InAlTeO6 (P-31c, No. 163), T = 600 K by DFT (r2SCAN) → κ_lat 7.1 W/(m K), isotope-pure lattice thermal conductivity (LTC) 7.2 W/(m K), lattice thermal conductivity κ_L for 100 nm grains 5.1 W/(m K), thermal diffusivity α (lattice only) 2.1 mm²/s, isochoric heat capacity Cv 3.38 MJ/(m³ K), specific-heat-weighted anharmonic phonon linewidth in percent of frequency 1.8
Nd4MgRu (F-43m, No. 216) by DFT (r2SCAN) → wavelength at the reflectance minimum 620 nm, reflectivity at the dip wavelength 56 %
Ag4HgGe2S7 (Cc, No. 9) by DFT (r2SCAN) → conduction-band effective mass along the [101] axis 0.15 mₑ, effective electron mass m*_e (⊥ to that direction) 0.20 mₑ
YAuTe2 (R3m, No. 160) by hybrid DFT (HSE06) → theoretical energy gap 1.01 eV
HgCd2S3 (Cc, No. 9), T = 300 K by r2SCAN+rVV10 → frequency at 50% cumulative lattice thermal conductivity 38 cm^-1, frequency at 90% cumulative lattice thermal conductivity 104 cm^-1
huanzalaite (MgWO4) by GW (G0W0@HSE06) → theoretical energy gap 5.73 eV; vs measured: band gap 4.06 eV (wolframite, direct, optical absorption)
lonsdaleite Si by HSE06 + SOC → intrinsic Seebeck coefficient along the a axis at 600 K -348 uV/K, intrinsic Seebeck coefficient along the a axis at 900 K -269 uV/K, thermoelectric power of the undoped crystal parallel to the c axis at 600 K 305 uV/K, thermoelectric power of the undoped crystal parallel to the c axis at 900 K 207 uV/K
Bi6HfO8(PO4)2 (C2, No. 5), N incorporated on the O sublattice (NO), 2b lattice site, (x, y, z) = (0, 0.76, 0.5), growth limit where this defect forms most easily by r2SCAN with HSE06 band edges (remark: further charges may be stable) → E_f(q = +3, E_F = E_VBM) -1.50 eV, E_f(q = 0, E_F = E_VBM) 3.56 eV, E_f(q = -1, E_F = E_VBM) 4.77 eV
Zn2Sn2As3P (C2, No. 5), Zn monovacancy (VZn) by hybrid DFT (HSE06) (remark: further charges may be stable) → (2+/2−) transition level above the valence band 0.32 eV, (2+/2−) transition level below the conduction band 0.64 eV
(10-12)-oriented NaTiS2 surface (P63/mmc, No. 194) by DFT (r2SCAN) → E_surf 0.51 J/m2
NbMoPt6 (Pmm2, No. 25) by DFT (r2SCAN) → niobium electric field gradient (V_zz) 3.77 ×10²¹ V/m², niobium electric field gradient (EFG) asymmetry parameter 0.20, magnitude of the Nb quadrupole coupling constant 29.2 MHz, Nb NQR frequency ν_NQR (highest line) 4.85 MHz, molybdenum electric field gradient (V_zz) -1.97 ×10²¹ V/m²
NbP2S8 (P-4n2, No. 118) by DFT (r2SCAN) → vibrational free energy at 50 K 52 meV atom⁻¹, vibrational free energy at 100 K 49 meV atom⁻¹, vibrational free energy at 200 K 36 meV atom⁻¹, vibrational free energy at 298 K 13 meV atom⁻¹, vibrational free energy at 600 K -93 meV atom⁻¹, vibrational free energy at 1000 K -291 meV atom⁻¹
Cs7O (P-6m2) by DFT (r2SCAN) → density of states at the Fermi level 0.78 per eV per atom
Pnma Pt2Ge3(001) on P-3m1 ZrSe2(0001) by r2SCAN+rVV10 → shortest interatomic distance across the interface 2.50 angstrom, interface dipole -0.56 eV
antiperovskite Sr3GeO (Pnma, No. 62), N incorporated on the O sublattice (NO) by r2SCAN+rVV10 with HSE06 band edges (remark: Its formation energy is below zero at every Fermi level, so either the crystal takes up this defect in bulk, or a competing phase that would limit it isn't listed) → (0/1−) acceptor level above the valence band 0.01 eV, (0/1−) acceptor level below the conduction band 0.73 eV
Ge2IrTe2Se2 (C2/m) by r2SCAN+rVV10 → bare plasma frequency ω_pl 2.60 eV, Fermi velocity v_F (rms) 4.38 ×10⁵ m/s, interconnect figure of merit ρλ 32.8 ×10⁻¹⁶ Ω m², minimum plasma frequency 2.22 eV, largest principal plasma frequency 3.09 eV, resistivity × MFP along the best axis 22.9 ×10⁻¹⁶ Ω m²
Tl3Ca2OsO6 (C2/m, No. 12) by hybrid DFT (HSE06) → theoretical smallest direct gap 1.20 eV
Na2FeO3 (P-1, No. 2) by r2SCAN+U → effective mass of electrons 7.10 mₑ
Rb2Ag2TiSe4 (C222, No. 21) by DFT-LDA → theoretical minimum vertical band gap 1.466 eV
Rb3La2AcTe6 (C2/m, No. 12) by r2SCAN+rVV10 → lanthanum electric field gradient (V_zz) 1.69 ×10²¹ V/m², lanthanum electric field gradient (EFG) asymmetry parameter 0.01, magnitude of the La quadrupole coupling constant 8.40 MHz, La NQR frequency ν_NQR (highest line) 1.80 MHz, actinium electric field gradient (V_zz) 6.09 ×10²¹ V/m², actinium electric field gradient (EFG) asymmetry parameter 0.02
C3H18ClLaNO13P3 (Cc, No. 9) by r2SCAN+rVV10 → per-atom electron population of the occupied N(2p) states 3.0, DOS-weighted average of E − E_VBM over occupied N 2p states -6.39 eV, per-atom electron population of the occupied H(1s) states 0.5, DOS-weighted average of E − E_VBM over occupied H 1s states -5.61 eV, per-atom electron population of the occupied La(5d) states 1.1, DOS-weighted average of E − E_VBM over occupied La 5d states -3.23 eV
ordered Hf0.75Ti0.25O2 (I-42m, No. 121) by hybrid DFT (HSE06) → theoretical smallest direct gap 5.41 eV, theoretical density 9.05 g/cm^3, energy above the lowest-energy combination of other phases 44 meV atom⁻¹
YCoAl2 (Cmcm, No. 63) by DFT (r2SCAN) → theoretical density 4.748 g/cm^3, mean NN distance 2.535 angstrom, a-axis length 4.006 angstrom, cell parameter along the b axis 10.12 angstrom, unit-cell parameter c 6.964 angstrom, average Co-site bond length (9 nearest neighbors) 2.626 angstrom
Fe3IBr7 (P1, No. 1) by r2SCAN+U+rVV10 → formation energy from the elements -0.62 eV per atom